1. Tl$_2$YBiS$_4$ (thallium yttrium bismuth sulfide) [Imma]: hybrid DFT (HSE06) (remark: doubtful: it includes the strain energy of another functional's geometry) energy relative to the P2/m order with 46% unlike pairs 156.1 meV/atom